{"compound": "BaF₄GeO", "space_group": "Pbcm, orthorhombic", "system": "T/K = 600", "method": "r2SCAN", "median v_g (heat carriers, lowest-κ direction) [km s⁻¹]": 1.7, "median τ_ph (heat carriers, lowest-κ direction) [ps]": 4.2}
{"compound": "Y4MgPd5", "space_group": "P4/mmm", "method": "r2SCAN", "σ_abs/V for a small spherical nanoparticle in water at λ = 400–700 nm [μm²/μm³]": 32, "σ_abs/V for a small spherical nanoparticle in water at λ = 700–1350 nm [μm²/μm³]": 6.2}
{"compound": "AuGeN₂V₄", "space_group": "P6̄m2, hexagonal", "method": "r2SCAN", "mean atoms-in-molecules (AIM) charge on V [e]": 1.32, "mean atoms-in-molecules (AIM) charge on Au [e]": -0.94, "mean atoms-in-molecules (AIM) charge on Ge [e]": -0.81, "mean atoms-in-molecules (AIM) charge on N [e]": -1.76}
{"compound": "Ca3Zn2Bi4", "space_group": "C2/m", "method": "r2SCAN+rVV10", "Ca 3d partial density of states at the Fermi level per eV per Ca atom": 0.12, "Zn 3d partial density of states at the Fermi level per eV per Zn atom": 0.009, "Bi 6s partial density of states at the Fermi level per eV per Bi atom": 0.010, "Bi 6p partial density of states at the Fermi level per eV per Bi atom": 0.38}
{"compound": "gamma-tellurium dioxide", "space_group": "P2₁2₁2₁, orthorhombic", "system": "interstitial Te", "method": "r2SCAN with HSE06 band edges", "FWHM at 300 K of the luminescence from electron capture by a centre of charge +1 [eV]": 0.59}
{"compound": "Al₂C₃Hf₅", "space_group": "R3̄m, rhombohedral", "method": "r2SCAN", "density of electronic states at ε_F [per eV per atom]": 0.24}
{"compound": "KLaSr₂Te₄", "space_group": "P2/m, monoclinic", "method": "r2SCAN+rVV10", "E_form [eV/atom]": -1.85}
{"compound": "GdSbO4", "space_group": "P21/c", "method": "r2SCAN", "magnetization M [μ_B/atom]": 0.00}
{"compound": "Ga₃InP₂Sb₂", "space_group": "R3m, rhombohedral", "system": "strained +4.5% in shear between [112̄0] and [11̄00]", "method": "PET-OMAD-S (machine-learned potential)", "lowest Γ-point phonon frequency excluding acoustic modes (imaginary reported as negative) [cm⁻¹]": 29.20}
{"compound": "SrCa3Mg8", "space_group": "R3m", "method": "r2SCAN", "Sr 4d partial density of states at the Fermi level per eV per Sr atom": 1.15, "Ca 3d partial density of states at the Fermi level per eV per Ca atom": 0.81}
{"compound": "cadmium hafnate", "space_group": "Pnma, orthorhombic", "system": "H interstitial defect", "method": "r2SCAN, against HSE06's band edges", "donor ionization energy [eV]": 0.02, "energy of the defect's acceptor level (E_VBM = 0) [eV]": 4.03, "depth of the deepest CTL from the closest band edge [eV]": 0.02, "formation energy of interstitial H⁺ with the Fermi level at the valence band maximum (H₂ gas reference) [eV]": -2.05}
{"compound": "La3Mg3Ir2Pd", "space_group": "P-62m", "method": "r2SCAN", "lanthanum electric field gradient (V_zz) [×10²¹ V/m²]": -2.63, "absolute value of eQV_zz/h at the lanthanum nucleus [MHz]": 13.1, "La NQR frequency ν_NQR (highest line) [MHz]": 2.74, "magnesium electric field gradient (V_zz) [×10²¹ V/m²]": -0.56, "Mg quadrupolar asymmetry parameter η_Q": 0.96}
{"compound": "SiC", "space_group": "P42/mnm", "method": "HSE06", "theoretical band gap [eV]": 2.96, "experiment": "SiC (phase not stated): band gap = 3.2 eV"}
{"compound": "green phase BaCuHo₂O₅", "method": "BLYP", "remark": "4f moments left out", "spin contribution to the Cu magnetic moment [Bohr magnetons]": 0.53}
{"compound": "(Gd₀.₈₇₅La₀.₁₂₅)₂Sn₂O₇", "space_group": "Fd3̄m, cubic", "system": "substitutionally disordered alloy", "method": "HSE06", "theoretical band gap [eV]": 4.51}
{"compound": "C15H14F3N3O3", "space_group": "P-1", "method": "r2SCAN+rVV10", "energy separation ΔE to the next valence band [eV]": 0.00}
{"compound": "Mg₂O₃Zn", "space_group": "Cmc2₁, orthorhombic", "system": "hole trapped by its own lattice distortion", "method": "r2SCAN", "trapping energy [eV]": 0.38, "height of the level above the top of the valence band [eV]": 0.98, "structural distortion energy ΔE_dist [eV]": 0.60}
{"compound": "As₂Ba₄Bi", "space_group": "I4̄2d, tetragonal", "method": "r2SCAN+rVV10", "5p-projected electron count per Ba site in the occupied bands": 6.0, "centroid of the occupied Ba 5p PDOS (E_F = 0) [eV]": -13.07, "6s-projected electron count per Bi site in the occupied bands": 1.8, "centroid of the occupied Bi 6s PDOS (E_F = 0) [eV]": -9.40, "6p-projected electron count per Bi site in the occupied bands": 4.7, "centroid of the occupied Bi 6p PDOS (E_F = 0) [eV]": -0.79}
{"compound": "AsBa₂MgP", "space_group": "Cmc2₁, orthorhombic", "method": "r2SCAN + SOC", "remark": "The undoped crystal's own electrons and holes change the coefficient by 10 μV/K or more up to 10¹⁸ per cm³ at 900 K, and the second set's often at heavier doping and lower temperature too. Those values hang on the gap, and on giving electrons and holes the same relaxation time. r2SCAN usually makes a gap too narrow. HSE06 gives these bands a gap of 1.37 eV", "a-axis Seebeck coefficient α_a (undoped, T = 600 K) [uV/K]": -297, "a-axis Seebeck coefficient α_a (undoped, T = 900 K) [uV/K]": -260, "Seebeck coefficient S_b of the undoped material at 600 K [uV/K]": -360, "Seebeck coefficient S_b of the undoped material at 900 K [uV/K]": -292, "Seebeck coefficient along c at zero doping and T = 600 K [uV/K]": -284, "Seebeck coefficient along c at zero doping and T = 900 K [uV/K]": -280}
{"compound": "Ag2ScInS4", "space_group": "I-4", "method": "r2SCAN shifted to the HSE06 gap", "long-wavelength refractive index": 2.39, "high-frequency dielectric constant ε_∞": 5.73, "n(589 nm)": 2.57, "optical birefringence (λ → ∞)": 0.009, "birefringence at a wavelength of 589 nm": 0.004, "direct absorption edge (α = 1 μm⁻¹) [eV]": 2.74}
{"compound": "BaF₁₂Mn₃Rb₄", "space_group": "Im3̄m, cubic", "method": "r2SCAN+U", "rubidium electric field gradient (V_zz) [×10²¹ V/m²]": 4.29, "Rb quadrupolar asymmetry parameter η_Q": 0.00, "absolute value of eQV_zz/h at the rubidium nucleus [MHz]": 13.8, "Rb NQR frequency ν_NQR (highest line) [MHz]": 6.92, "barium electric field gradient (V_zz) [×10²¹ V/m²]": 0.00, "manganese electric field gradient (V_zz) [×10²¹ V/m²]": -6.00}
{"compound": "cubic strontium disilicide", "method": "HSE06 + SOC", "300 K conductivity-to-relaxation-time ratio (undoped) [×10¹⁸ per Ω m s]": 2.2, "600 K conductivity-to-relaxation-time ratio (undoped) [×10¹⁸ per Ω m s]": 8.4, "900 K conductivity-to-relaxation-time ratio (undoped) [×10¹⁸ per Ω m s]": 15}
{"compound": "As₂K₂Pt", "space_group": "Cmcm, orthorhombic", "method": "r2SCAN+rVV10", "elastic constant C11 [GPa]": 43.7, "elastic constant C12 [GPa]": 18.1, "elastic constant C13 [GPa]": 7.3, "elastic constant C22 [GPa]": 41.8, "elastic constant C23 [GPa]": 25.5, "elastic constant C33 [GPa]": 52.4}
{"compound": "As₂CaGa₂", "space_group": "R3̄m, rhombohedral", "system": "Ge incorporated on the As sublattice, in the growth regime where the defect forms most readily", "method": "r2SCAN with HSE06 band edges", "remark": "Its formation energy is below zero at every Fermi level, so either the crystal takes up this defect in bulk, or a competing phase that would limit it isn't listed", "midgap formation energy [eV]": -0.38}
{"compound": "CLu₃Sn (100) surface", "space_group": "Pm3̄m, cubic", "system": "top layer Lu₂C, then LuSn", "method": "r2SCAN", "vacuum work function [eV]": 3.49}
{"compound": "NiZn₁₃ (100) surface", "space_group": "C2/m, monoclinic", "system": "t_film = 10.4 Å", "method": "r2SCAN", "avg. NN distance r_NN [angstrom]": 2.523, "film thickness (nucleus to nucleus) [angstrom]": 9.365, "shortest interatomic contact [angstrom]": 2.498}
{"compound": "Al₃O₇SrY", "space_group": "Cmm2, orthorhombic", "method": "r2SCAN", "vibrational frequency with the highest IR intensity [cm⁻¹]": 760, "intensity of the strongest IR band [km/mol]": 837, "total IR intensity [km/mol]": 7722, "highest LO frequency of the IR-active modes [cm⁻¹]": 976}
{"compound": "FPSrZn", "space_group": "P4/nmm, tetragonal", "method": "r2SCAN + SOC", "remark": "The undoped crystal's own electrons and holes change the coefficient by 10 μV/K or more up to 10¹⁸ per cm³ at 900 K, and the second set's often at heavier doping and lower temperature too. Those values hang on the gap, and on giving electrons and holes the same relaxation time. r2SCAN usually makes a gap too narrow. HSE06 gives these bands a gap of 1.69 eV", "undoped Seebeck coefficient at 600 K [uV/K]": -340, "undoped Seebeck coefficient at 900 K [uV/K]": -195}
{"compound": "ZrO(SO4)", "space_group": "C2/c", "method": "r2SCAN", "sulfur electric field gradient (V_zz) [×10²¹ V/m²]": -1.72, "S quadrupolar asymmetry parameter η_Q": 0.70, "absolute value of eQV_zz/h at the sulfur nucleus [MHz]": 2.89, "S NQR frequency ν_NQR (highest line) [MHz]": 1.56}
{"compound": "Mg2NbVO6", "space_group": "R3", "method": "r2SCAN+U", "energy offset ΔE to the next same-spin valence band [eV]": 0.06}
{"compound": "ScZr5C6", "space_group": "C2/m", "method": "r2SCAN", "E_form [eV/atom]": -0.91}
{"compound": "Ni (111)/K-terminated KMgF₃ (001) (cubic perovskite structure) stack", "method": "r2SCAN+rVV10 with HSE06 band edges", "n-type Schottky barrier height [eV]": 5.43}